DFT results

Formula & Space group & Functional & Result \\
\hline
Sc5HfC4 & C2/m, No. 12 & r²SCAN & field gradient Vzz (Hf) -3.37 ×10²¹ V/m²; field gradient's asymmetry (Hf) 0.20; quadrupole coupling size (Hf) 275 MHz; highest NQR line (Hf) 58.6 MHz \\
Y2NiAl3 & P6_3/mmc, No. 194 & r²SCAN & field gradient Vzz (Y) 3.42 ×10²¹ V/m²; field gradient's asymmetry (Y) 0.00; field gradient Vzz (Ni) 0.99 ×10²¹ V/m²; field gradient's asymmetry (Ni) 0.00; quadrupole coupling size (Ni) 3.88 MHz; highest NQR line (Ni) 1.94 MHz \\
MgRhSi & Pnma, No. 62 & r²SCAN & field gradient Vzz (Mg) -1.00 ×10²¹ V/m²; field gradient's asymmetry (Mg) 0.01; quadrupole coupling size (Mg) 4.84 MHz; highest NQR line (Mg) 1.45 MHz; field gradient Vzz (Rh) 2.99 ×10²¹ V/m²; field gradient's asymmetry (Rh) 0.91 \\
LaAgAl2Si & I4mm, No. 107 & r²SCAN & field gradient Vzz (La) 5.29 ×10²¹ V/m²; field gradient's asymmetry (La) 0.00; quadrupole coupling size (La) 26.3 MHz; highest NQR line (La) 5.64 MHz; field gradient Vzz (Ag) -0.41 ×10²¹ V/m²; field gradient's asymmetry (Ag) 0.00 \\